{"compound": "Sr₂BN₂F", "space_group": "Pnma", "system": "(210) surface plane, N-terminated, with F beneath, from the bulk band edges", "method": "HSE06 hybrid DFT", "surface ionization energy [eV]": 4.5}
{"compound": "La₃InTe₆", "space_group": "Cmc2₁", "system": "(111) surface plane, Te-terminated, with In beneath, from the bulk band edges", "method": "r²SCAN+rVV10", "surface ionization energy [eV]": 5.1}
{"compound": "Ca₂SF₂", "space_group": "P3̄m1", "system": "(112̄0) surface plane, d_slab = 9.7 Å", "method": "SG4", "surface ionization energy [eV]": 4.5}
{"compound": "CdZn₃S₄", "space_group": "P4̄3m", "system": "(110) surface plane, CdZnS₂-terminated, with S beneath, from the bulk band edges", "method": "HSE06 hybrid DFT", "surface ionization energy [eV]": 6.6}
{"compound": "Zn₂Si₂As₃P", "space_group": "C2", "system": "(111̄) surface plane, SiAs-terminated, with ZnAs beneath, from the bulk band edges", "method": "r2SCAN meta-GGA", "surface ionization energy [eV]": 5.3}
{"compound": "La₂SnO₂S₃", "space_group": "Pnma", "system": "(011) surface plane, La-terminated, with S beneath, from the bulk band edges", "method": "HSE06 hybrid DFT", "surface ionization energy [eV]": 5.5}
{"compound": "Pb₄Zr₃TiO₁₂", "space_group": "Cm", "system": "(010) surface plane, terminated by half a plane of Pb₂Zr₂O₂, with O beneath, from the bulk band edges", "method": "HSE06 hybrid DFT", "surface ionization energy [eV]": 5.5}
{"compound": "half-Heusler TbNiSb", "system": "(100) surface plane, TbSb-terminated, with Ni beneath, from the bulk band edges", "method": "HSE06 hybrid DFT", "remark": "4f levels left out", "surface ionization energy [eV]": 3.5}
{"compound": "CaMnF₅", "space_group": "C2/c", "system": "(112̄) surface plane, F-terminated, with F and F beneath, from the bulk band edges", "method": "HSE06 hybrid DFT", "surface ionization energy [eV]": 8.6}
{"compound": "B1 SrSe", "system": "(100) surface plane", "method": "r2SCAN meta-GGA", "surface ionization energy [eV]": 4.8}
{"compound": "BaCu₂GeS₄", "space_group": "P3₁21", "system": "(101̄0) surface plane, S-terminated, with S and BaCu beneath, from the bulk band edges", "method": "HSE06 hybrid DFT", "surface ionization energy [eV]": 5.2}
{"compound": "SrAg2S2", "space_group": "P-3m1", "system": "(10-12) surface, ending in S over Ag, from the bulk band edges", "method": "r2SCAN meta-GGA", "surface ionization energy [eV]": 5.0}
{"compound": "YB₃O₆", "space_group": "C2/c", "system": "(100) surface plane", "method": "r²SCAN+rVV10", "surface ionization energy [eV]": 7.8}
{"compound": "Li₂Te", "space_group": "P6₃/mmc", "system": "(112̄2) surface plane", "method": "r²SCAN+D4", "surface ionization energy [eV]": 5.1}
{"compound": "Ag₂SiS₃", "space_group": "Cmc2₁", "system": "(100) surface plane, AgS-terminated, with SiS beneath, from the bulk band edges", "method": "HSE06 hybrid DFT", "surface ionization energy [eV]": 6.2}
{"compound": "BiSiTe₃", "space_group": "R3̄", "system": "(011̄5) surface plane, Te-terminated, with Te, Bi, Si and Te beneath, from the bulk band edges", "method": "HSE06 hybrid DFT", "surface ionization energy [eV]": 5.2}
{"compound": "ZnFeF4", "space_group": "Cmmm", "system": "(010) surface, ending in F over ZnFeF2, from the bulk band edges", "method": "HSE06 hybrid DFT", "surface ionization energy [eV]": 5.9}
{"compound": "NdS₂", "space_group": "P2₁/c", "system": "(100) surface plane", "method": "r²SCAN+rVV10", "remark": "4f levels left out", "surface ionization energy [eV]": 5.8}
{"compound": "Bi2Si2O7", "space_group": "C2/m", "system": "(110) surface, ending in O over O and Bi, from the bulk band edges", "method": "r2SCAN meta-GGA", "surface ionization energy [eV]": 6.5}
{"compound": "Na₅MnO₄", "space_group": "Pmn2₁", "system": "(100) surface plane, Na-terminated, with Na and O beneath, from the bulk band edges", "method": "r²SCAN+U", "surface ionization energy [eV]": 3.3}
{"compound": "Ba₂YAg₅S₆", "space_group": "C2/m", "system": "(311̄) surface plane, S-terminated, with Ag beneath, from the bulk band edges", "method": "r2SCAN meta-GGA", "surface ionization energy [eV]": 4.8}
{"compound": "Cs₂Te₂", "space_group": "Pbam", "system": "(010) surface plane, Cs-terminated, with Te beneath, from the bulk band edges", "method": "r²SCAN+rVV10", "surface ionization energy [eV]": 3.0}
{"compound": "MgCd₃SSe₃", "space_group": "Cm", "system": "(010) surface plane, d_slab = 10.6 Å", "method": "r2SCAN meta-GGA", "surface ionization energy [eV]": 6.2}
{"compound": "LaGeS3", "space_group": "P21/c", "system": "(10-2) surface", "method": "r²SCAN+rVV10", "surface ionization energy [eV]": 5.4}